Formula	Symmetry	System	Functional	Remark	Result
Al₂SbTe₄	P4/nnc, no. 126	calculated at 600 K	r2SCAN+rVV10	-	frequency below which heat is carried in 100 nm grains (50%) 30 cm-1; frequency below which heat is carried in 100 nm grains (90%) 119 cm-1
Ba3GeSe5	I4/mcm	-	DFT (r2SCAN)	-	lowest optical phonon at the zone centre (negative if imaginary) 28.56 cm⁻¹
Au₄GaAl₃	P4/mmm, no. 123	using the Rh₄GaAl₃ cell parameters	DFT (r2SCAN)	-	mean distance to the nearest neighbour 2.576 Å; mean distance from the Au site to its 8 nearest neighbours 2.584 Å
wolframite-type MnMoO4	P2/c	-	r2SCAN+U	-	net moment 0.00 μB per atom
Ta₈W₂Ru	C2/m, no. 12	-	DFT (r2SCAN)	-	resistivity times mean free path along worst axis 11.5 ×10⁻¹⁶ Ω m²
In₃AlAs₄	P-43m, no. 215	Al 2p3/2 core-level photoemission	hybrid DFT (HSE06)	-	binding energy from the valence band top 72.93 eV
ZrTi₅W₂Zn₄	I4/mmm, no. 139	-	DFT (r2SCAN)	-	lowest optical phonon at the zone centre (negative if imaginary) 84.50 cm⁻¹
film of rock-salt NdS(100) on tetragonal Ba₂HfS₄(001)	-	-	r2SCAN+rVV10	this method failed a lab check: work of separation	work of separation 0.668 J/m²
ScRuRhSi2	I-4m2	-	DFT (r2SCAN)	-	bulk modulus 177 GPa
YHf₂ZrN₄	Imma, no. 74	-	DFT (r2SCAN)	-	electrons per atom (filled shells, Y 4d) 1.7; band centre from the Fermi level (filled shells, Y 4d) -4.28 eV; electrons per atom (filled shells, Hf 5d) 2.2; band centre from the Fermi level (filled shells, Hf 5d) -4.76 eV; electrons per atom (filled shells, Zr 4d) 2.5; band centre from the Fermi level (filled shells, Zr 4d) -3.88 eV
SrTeO₄	I4₁/a, no. 88	-	r2SCAN shifted to the HSE06 gap	-	onset of direct absorption at 1 per μm 4.36 eV; theoretical onset above band gap 0.02 eV; onset of direct absorption at 10 per μm 4.93 eV; direct absorption at 589 nm 0.00 per μm; efficiency of an ideal solar cell 0.5 μm thick by direct absorption 0.0 %
BaAg₂SiSe₂S₂	C2, no. 5	-	r2SCAN+rVV10 and r2SCAN	signs depend on the cell's orientation	piezoelectric strain coefficient (d14) -1.5 pC/N; piezoelectric strain coefficient (d16) 0.9 pC/N; piezoelectric strain coefficient (d21) 2.4 pC/N; piezoelectric strain coefficient (d22) 0.8 pC/N; piezoelectric strain coefficient (d23) -5.1 pC/N; piezoelectric strain coefficient (d25) -7.4 pC/N
Co₈Si₃Ge	Pm, no. 6	-	DFT-PBEsol	-	mean distance from Si to its 10 nearest neighbours 2.386 Å; mean distance from Ge to its 10 nearest neighbours 2.410 Å
SrMg2Pd3	P6/mmm	-	DFT (r2SCAN)	-	states at the Fermi level 0.33 per eV per atom
A15 Ta₃Sn	-	-	HISS	-	density of states within about 0.4 eV of the Fermi level 0.717 states/eV per atom
BaSn₂F₆	C2/c, no. 15	-	DFT (r2SCAN)	-	elastic constant (C44) 10.1 GPa; elastic constant (C55) 9.5 GPa; elastic constant (C66) 15.3 GPa; elastic constant (C15) 2.6 GPa; elastic constant (C25) -4.7 GPa; elastic constant (C35) 6.6 GPa
YInF₆	Fm-3m, no. 225	tin incorporated on the indium sublattice (SnIn), at the chemical potential limit most favorable to the defect	r2SCAN with HSE06 band edges	-	formation energy with Fermi level at valence band top (charge +1) -5.02 eV; formation energy with Fermi level at valence band top (charge 0) 1.43 eV; formation energy with Fermi level at valence band top (charge -1) 7.45 eV
Mg₂CdZnO₄	I-42m, no. 121	lithium incorporated on the cadmium sublattice (LiCd), at the chemical potential limit most favorable to the defect	r2SCAN with HSE06 band edges	further charges may be stable	formation energy with Fermi level at valence band top (charge +1) 2.21 eV; formation energy with Fermi level at valence band top (charge 0) 1.39 eV; formation energy with Fermi level at valence band top (charge -1) 2.56 eV
half-Heusler ZrCoSb	-	-	DFT (r2SCAN)	-	mean phonon frequency (Zr) 184 cm-1; mean phonon frequency (Co) 212 cm-1; mean phonon frequency (Sb) 157 cm-1
ScPoI	Pmmn, no. 59	-	r2SCAN with spin–orbit coupling	-	valence spin splitting 0.00 meV; valence spin splitting coefficient α 0.00 eV Å; conduction spin splitting 0.00 meV; conduction spin splitting coefficient α 0.00 eV Å
film of trigonal Ni₂In₃(01-11) on cubic TiC(100)	-	-	r2SCAN+rVV10	-	work of separation 2.47 J/m²; shortest distance across 1.93 Å; contact potential -0.338 eV
CuNbN₂	R-3m, no. 166	-	DFT (r2SCAN)	-	energy above hull 137 meV/atom; cohesive energy 5.56 eV/atom; density 6.18 g/cm³
InNbO₄	Cmcm, no. 63	-	DFT (r2SCAN)	-	energy above hull 137 meV/atom; cohesive energy 5.74 eV/atom; density 5.09 g/cm³
Cs₃Rb₃SrI₈	R-3m, no. 166	-	r2SCAN+rVV10	-	field gradient Vzz (Cs) -3.57 ×10²¹ V/m²; field gradient's asymmetry (Cs) 0.62; quadrupole coupling size (Cs) 0.296 MHz; highest NQR line (Cs) 0.061 MHz; field gradient Vzz (Rb) 1.39 ×10²¹ V/m²; field gradient's asymmetry (Rb) 0.53